PET-OMat-S+D3(BJ) (machine-learned potential) run on rock salt BaTe in Fm-3m finished: volume of the conventional unit cell = 342.3 Å³, number of atoms in the cell = 8, volume per atom = 42.78 Å³
r²SCAN+rVV10 run on MnOCl in P21/m finished: unit cell volume (6 atoms) = 98.28 Å³, volume per atom = 16.38 Å³
HSE06 hybrid DFT run on hexagonal W5MoTe12 in P-62m finished: cell volume (18 atoms) = 488.5 Å³, volume per atom = 27.14 Å³
HSE06 hybrid DFT run on monoclinic BaSr2Sn3O9 in C2 finished: unit cell volume (Z = 4) = 808.8 Å³